DFT results

DFT-HSE06 run on NaAmP2S6 in P-1 finished: calculated band gap = 1.71 eV
DFT-r2SCAN run on Rb2Cd3O4 in C2/c finished: electron mass (at 2° from [10−1]) = 0.29 m_e, electron mass (at 21° from the normal to the ab plane) = 0.30 m_e, electron mass (along b) = 0.31 m_e
DFT-r2SCAN run on tetragonal Th2Ge in No. 140 finished: states at the Fermi level per eV per atom of its element (Th 6d) = 0.54, states at the Fermi level per eV per atom of its element (Th 5f) = 0.16, states at the Fermi level per eV per atom of its element (Ge 4s) = 0.018, states at the Fermi level per eV per atom of its element (Ge 4p) = 0.16
DFT-r2SCAN run on β-molybdenum monoboride, (010) surface plane, outermost layer B, subsurface Mo finished: work function = 4.60 eV